Within r2SCAN+D3(BJ)+SOC, TiRuSi(010) surface (Pnma) (7.9 Å film) is found to have a work function of 4.61 eV.
Hf4In2BN (P-3m1) was studied in r2SCAN, where its interband ε2 (0.5 eV) equals 32, its interband ε2 (0.75 eV) equals 27, its interband ε2 (1 eV) equals 23, its interband ε2 (1.25 eV) equals 27, its interband ε2 (1.5 eV) equals 27 and its interband ε2 (2 eV) equals 19.
Within r2SCAN, tetragonal trilead tetraoxide is found to have a gap slope with pressure of 11.4 meV/GPa, a calculated gap slope with log volume of -0.52 eV, a calculated least direct gap slope with log volume of -0.80 eV and a hydrostatic bulk modulus of 46.0 GPa.
Substitutional N on the Se site (N_Se) in Cu3Ga3Te4Se2 (C2) (site 4c at 0.16 0.75 0.66, in the growth that favours it most) was studied in r2SCAN+rVV10 with HSE06 band edges, where its formation energy with Fermi level in mid gap equals 1.79 eV.
Within r2SCAN, Al at infinite dilution in SrMg4Sn2 (P4_2/mnm) (remark: it replaces Sn; with a chemical potential of -0.78 eV for the replaced atom) is found to have a heat of solution from its element of 0.28 eV.
Within r2SCAN, Ba8PtAg2In (P2/m) is found to have a resistivity times mean free path along worst axis of 47.2 ×10⁻¹⁶ Ω m².
Within r2SCAN+U and HSE06, paraelectric hexagonal YMnO3 (P63/mmc) is found to have an electronic permittivity of 4.56, an ionic permittivity of 25.7, a refractive index of 2.13, a birefringence of 0.016, a reflectance below the gap of 0.131 and an electronic polarisability of 8.10 Å³ per formula unit. In the lab, YMnO3 (hexagonal, P63cm) shows a refractive index of 4 (far infrared, 15 to 50 cm-1, far-infrared transmission).
Within r2SCAN, Ru2Al3(001) surface (I4/mmm) (Al-terminated, with Ru beneath) is found to have a surface energy of 1.34 J/m2.
monoclinic bismuth sesquioxide was studied in r2SCAN, where its electron density of states mass equals 1.4 m_e, its effective density of conduction states at 300 K equals 4e+19 per cm³, its distance to the next conduction band equals 0.10 eV, its hole mass equals 1.3 m_e, its hole density of states mass equals 2.1 m_e and its effective density of valence states at 300 K equals 7.5e+19 per cm³.
Within r2SCAN, Sc3Ru2Zn (P4/mmm) is found to have an absorption of a small sphere in water (400 to 700 nm) of 16 μm²/μm³ and an absorption of a small sphere in water (700 to 1350 nm) of 9.0 μm²/μm³.
Within r2SCAN, Y2ZnS (Cmcm) is found to have a reflectance (450 nm) of 29 %, a reflectance (550 nm) of 56 %, a reflectance (633 nm) of 64 % and a reflectance (650 nm) of 65 %.
Cu3PSe2S2 (Pmn21) was studied in r2SCAN, where its largest Pockels coefficient equals 4.45 pm/V, its largest n3r equals 152 pm/V and its largest n3r over the permittivity along the field equals 12.9 pm/V.
AgBi2Se3F (P21/m) was studied in HSE06, where its calculated band gap equals 1.19 eV.
brizziite (sodium metaantimonate) (temperature: 300, mass of: Na, mass: 6.9) was studied in Boltzmann equation in r2SCAN+rVV10, with Na's mass set to 6.9, where its share of the lattice thermal conductivity that is tunnelling between modes at 300 K by the Boltzmann equation in r2SCAN, with one element's mass changed equals 1.56 %, its share of the heat-carrying phonons' scattering that is by four-phonon collisions at 300 K by the Boltzmann equation in r2SCAN, with one element's mass changed equals 6.2 %, its free path beyond which half of the heat is carried at 300 K by the Boltzmann equation in r2SCAN, with one element's mass changed equals 50.8 nm, its lattice thermal conductivity along a at 300 K by the Boltzmann equation in r2SCAN, with one element's mass changed equals 20.17 W/(m K), its lattice thermal conductivity along b at 300 K by the Boltzmann equation in r2SCAN, with one element's mass changed equals 20.17 W/(m K) and its lattice thermal conductivity along c at 300 K by the Boltzmann equation in r2SCAN, with one element's mass changed equals 4.55 W/(m K).
Zr4Sb2O11 (C2/c) was studied in r2SCAN, where its net magnetic moment equals 0.00 μB/atom.
Within r2SCAN, K2OsO2(OH)4 (I4/mmm) is found to have a field gradient Vzz (K) of 0.60 ×10²¹ V/m², a field gradient's asymmetry (K) of 0.00, a quadrupole coupling size (K) of 0.875 MHz, a highest NQR line (K) of 0.437 MHz, a field gradient Vzz (H) of 4.56 ×10²¹ V/m² and a field gradient's asymmetry (H) of 0.02.
Within r2SCAN, LuNbO3 (Immm) is found to have a net magnetic moment of 0.00 μB/atom.
Ca2Co4B4ON (Cmmm) (-1.2% uniaxial strain along [100]) was studied in PBEsol+DMFT, where its largest lasting moment of a d shell in the paramagnet equals 0.171 μB, its largest instantaneous moment of a d shell equals 1.407 μB and its mass enhancement of the quasiparticles equals 1.445.
Within r2SCAN, a complex of a substitutional Au dopant and a Mn interstitial (Au_Si–Mn_i) in diamond cubic elemental silicon (Fd-3m) (remark: Au_Si–Mn_i(+2) may not be converged; at or just beyond a band edge in HSE06) is found to have a transition level above valence band (+2/+1) of -0.14 eV.
Within r2SCAN, glassy Ta0.38Ga0.37Ti0.25O2 (remark: a learned potential made the glass) is found to have a static dielectric constant of 16.045.
Within r2SCAN+U+rVV10, KBiMnBr6 (P-31c) is found to have a nearest neighbours (Mn–Br) of 2.70 Å, a nearest neighbours (Bi–Br) of 2.87 Å and a nearest neighbours (K–Br) of 3.22 Å.
MgInSe2 (P4/mmm) was studied in r2SCAN, where its bulk modulus equals 62 GPa.
NH4MgPO4·6H2O (Pmn21) was studied in r2SCAN+rVV10, where its energy above hull equals 0.0 meV/atom, its cohesive energy equals 3.95 eV/atom and its density equals 1.75 g/cm³. In experiments on it, the density is 1.711 g/cm³ (struvite, 298 K).
Within r2SCAN+rVV10, Ga3AsTe3 (Cm) is found to have a permittivity at 633 nm (ε1) of 15 and a permittivity at 633 nm (ε2) of 3.9.